r²SCAN run on monoclinic CaMg2Ga2N4 (Cm) finished: heat capacity at constant volume (50 K) = 18.0 J/(mol K), heat capacity at constant volume (100 K) = 63.0 J/(mol K), heat capacity at constant volume (200 K) = 132.3 J/(mol K), heat capacity at constant volume (298 K) = 169.2 J/(mol K), heat capacity at constant volume (600 K) = 207.9 J/(mol K), heat capacity at constant volume (1000 K) = 217.8 J/(mol K)